Simulation summary

CsFe2(PO4)2 (space group Pmc21, #26)
functional: r²SCAN
remark: the magnetic order is undecided
M_tot per f.u.: 0.01 μ_B